## Ni3InAs in Pbcm
PBEsol, at 300 K with vibrations results
atomic volume at 300 K with phonon contributions (PBEsol): 13.68 A^3/atom